Calculated properties

Compound  Space group  Theory  Result
tetragonal ZnSe  #129  optB86b-vdW  unit cell volume 89.36 Å³; number of atoms in the cell 4
hexagonal HfZr2  #191  DFT-HSE06  unit-cell volume 68.23 Å³; number of atoms in the cell 3; volume per atom 22.74 Å³
rhombohedral CdPbF6  #148  DFT-r2SCAN  conventional cell volume (hexagonal axes, 24 atoms) 291.0 Å³
tetragonal Cs2NbF4  #139  r²SCAN+D3(BJ)  volume of the unit cell (Z = 2) 275.9 Å³
Pb2Si  Imm2  DFT-r2SCAN  unit-cell volume 402.2 Å³; number of atoms in the cell 12
tetragonal Al4NP2As  #115  GFN1-xTB (tight binding)  volume of the conventional unit cell (8 atoms) 152.0 Å³
rhombohedral GaAlSb2  #160  DFT-PBEsol  unit cell volume (hexagonal axes) 347.6 Å³; number of formula units Z 3
monoclinic K2Se5  #12  DFT-r2SCAN  conventional cell volume 408.5 Å³; number of formula units Z 2; volume per atom 29.18 Å³